Simulation summary

Compound & Space group & Case & Functional & Calculated E$_{gap}$ [eV] \\
\hline
Ta$_3$TeI$_4$Br$_3$ & P3m1, #156 & - & HSE06 & 1.44 \\
Cs3TaO2S2 & Imm2 & - & PBEsol+U & 3.18 \\
Ge2Si3 & R-3m & - & HSE06 & 1.08 \\
MgNaRbO$_2$ & C2/c, #15 & under an applied pressure of 10 GPa & HSE06 & 5.07 \\